| Formula | Space group | Method | Result |
|---|---|---|---|
| Ga3CuCa3Si2 | P-62m, hexagonal | DFT-r2SCAN | field gradient Vzz (Si) -6.04 ×10²¹ V/m²; field gradient's asymmetry (Si) 0.00 |
| Zn3Pt2IrY3 | P-62m, hexagonal | DFT-r2SCAN | field gradient Vzz (Y) 1.10 ×10²¹ V/m²; field gradient's asymmetry (Y) 0.63; field gradient Vzz (Zn) 2.75 ×10²¹ V/m²; field gradient's asymmetry (Zn) 0.21; quadrupole coupling size (Zn) 8.12 MHz; highest NQR line (Zn) 2.41 MHz |